Computed values

Ni6BSi2 (P31m), Ge substituting for Si, 1 in 6
functional: optB88-vdW
density of states within about 0.4 eV of the Fermi energy: 0.478 states/eV per atom

Ta2NbWS8 (P-6m2), neutral H interstitial defect, 36 atoms/cell
functional: HISS
density of states within about 0.4 eV of the Fermi energy: 0.356 states/eV per atom

Ti5Zn2Ga5 (C2/m)
functional: optPBE-vdW
density of states within about 0.4 eV of the Fermi energy: 0.623 states/eV per atom

In3HfRh8 (P3m1)
functional: HSE06 hybrid DFT
density of states within about 0.4 eV of the Fermi energy: 0.499 states/eV per atom

Sr2Ag4ZnGe3 (P-4m2)
functional: HSE06 hybrid DFT
density of states within about 0.4 eV of the Fermi energy: 0.377 states/eV per atom

Ir7Al (Fm-3m), neutral Ir monovacancy (next to 12 Ir), 32 atoms/cell
functional: DFT (PBEsol)
density of states within about 0.4 eV of the Fermi energy: 0.773 states/eV per atom

Pd8Pb2Bi (C2/m)
functional: DFT (PBEsol)
density of states within about 0.4 eV of the Fermi energy: 0.539 states/eV per atom

Mn14FeGa (Amm2)
functional: DFT (PBEsol)
remark: doubtful
density of states within about 0.4 eV of the Fermi energy: 1.354 states/eV per atom
spin polarization near E_F: 2.06 %
maximum local spin moment: 0.995 μ_B

YCu4P2 (P42/mnm)
functional: r2SCAN meta-GGA
density of states within about 0.4 eV of the Fermi energy: 0.263 states/eV per atom

HfPdNiZn (F-43m)
functional: MS2
density of states within about 0.4 eV of the Fermi energy: 0.623 states/eV per atom

TiNbPt2Si2 (P21/c), superlattice, 2/2 stacking
functional: r2SCAN meta-GGA
remark: doubtful: the average over energy may be far from the value at the Fermi level itself, and can even change the other way
density of states within about 0.4 eV of the Fermi energy: 0.507 states/eV per atom

PbMgSnHgTe4 (P2/m)
functional: r2SCAN meta-GGA
density of states within about 0.4 eV of the Fermi energy: 0.294 states/eV per atom
highest phonon frequency at q = 0 for the cell used in the calculation: 187.7 cm-1